Computed values

1. monoclinic Zn3(BO3)2 (zinc orthoborate) (C2/c, monoclinic): r2SCAN volume of the unit cell 979.4 Å³, number of formula units Z 8, volume per atom 11.13 Å³
2. BSbO4 (I-4): PBEsol conventional cell volume (Z = 2) 158.2 Å³